Calculated properties

crystal & symmetry & theory & result \\
\hline
MgSc3C & Pm-3m & PET-OMAD-S (machine-learned potential) & volume of the unit cell (5 atoms) 94.15 Å³ \\
tetragonal PdAu$_{6}$Zn & I4/mmm & r²SCAN & volume of the unit cell 268.0 Å³; number of formula units Z 2 \\